r2SCAN meta-GGA predicts that B19 PtV [Pmma] has a total spin moment per formula unit of 0.00 μB.
r²SCAN+rVV10 predicts that AgI₂ [C2/m] has a net moment of 0.00 μB per formula unit.
DFT (PBE) gives GdMg₃ [Fm3̄m] a net magnetic moment of 0.00 μB/formula unit.
DFT (PBEsol) gives Fe2As [P-62m] a net moment of 3.12 μB per formula unit.
r2SCAN meta-GGA gives Ge₂NiSc₂ [C2/m] a net magnetic moment of 0.59 μB per formula unit.
r2SCAN meta-GGA gives MnCoNi2 [Pmmm] a total magnetic moment per formula unit of 0.00 μB.
r²SCAN+rVV10 predicts that AlKSe₃SiTe [P1] has a magnetic moment of 0.00 μB/formula unit.
DFT (PBEsol) gives Ba₂N₄PV [P4mm] (remark: another spin order may be lower) a total magnetic moment of 0.70 μB per formula unit.